{"compound": "SnGe3", "space_group": "Cm", "method": "LDA", "unit cell volume [Å³]": 196.6, "number of formula units Z": 2, "volume per atom [Å³]": 24.58}
{"compound": "SrZnSe2O8", "space_group": "R-3", "method": "r2SCAN", "unit cell volume (hexagonal axes) [Å³]": 461.2, "number of formula units Z": 3}
{"compound": "face-centered cubic Cu", "method": "PBE", "unit cell volume (4 atoms) [Å³]": 47.37, "volume per atom [Å³]": 11.84}
{"compound": "Sn2VI6", "space_group": "C2/m", "method": "r2SCAN+rVV10", "unit cell volume (18 atoms) [Å³]": 689.1, "volume per atom [Å³]": 38.28}
{"compound": "Bi2BaO6", "space_group": "Fddd", "method": "r2SCAN+rVV10", "unit cell volume [Å³]": 1233, "number of atoms in the cell": 72}
{"compound": "SiTeO4", "space_group": "Cmmm", "method": "MACE-MPA-0+D3(BJ) (machine-learned potential)", "unit cell volume (12 atoms) [Å³]": 131.8}
{"compound": "Sn3P4", "space_group": "P6_3/m", "method": "PET-MAD-S 1.6 (machine-learned potential)", "unit cell volume (Z = 2) [Å³]": 415.5, "volume per atom [Å³]": 29.68}
{"compound": "AlMn3Si2", "space_group": "P4mm", "method": "r2SCAN", "unit cell volume (Z = 1) [Å³]": 82.80}
{"compound": "HgRaSe", "space_group": "P4/nmm", "method": "r2SCAN+rVV10", "unit cell volume [Å³]": 207.2, "number of formula units Z": 2}
{"compound": "Cd3ZnSe2Te2", "space_group": "Amm2", "method": "r2SCAN", "unit cell volume [Å³]": 484.2, "number of atoms in the cell": 16}
{"compound": "Ni4Cu3Ge2", "space_group": "P-3m1", "method": "MACE-MPA-0 (machine-learned potential)", "unit cell volume (9 atoms) [Å³]": 106.5}
{"compound": "Ba3PtBi3", "space_group": "C2/m", "method": "r2SCAN+rVV10", "unit cell volume [Å³]": 1005, "number of formula units Z": 4}
{"compound": "rock-salt SrSe", "space_group": "Fm-3m", "method": "r2SCAN+rVV10", "unit cell volume [Å³]": 243.9, "number of atoms in the cell": 8}
{"compound": "RbLaS2", "space_group": "R-3m", "method": "HSE06", "unit cell volume (hexagonal axes, 12 atoms) [Å³]": 369.6}
{"compound": "GaScB2O6", "space_group": "R-3", "method": "r2SCAN", "unit cell volume (hexagonal axes) [Å³]": 279.9, "number of atoms in the cell": 30}
{"compound": "Ag2PdZr", "space_group": "I4/mmm", "method": "LDA", "unit cell volume (8 atoms) [Å³]": 132.6, "volume per atom [Å³]": 16.57}